Within HSE06+D3, ordered HgTe0.8Se0.2 [R3m, No. 160] is found to have a volume of 32.4 Å³/atom.